Crystal  Space group  Theory  Unit cell volume [Å³]  Number of atoms in the cell
Ge₂PtS₂Te₂  No. 12  HSE06+D3  334.4  14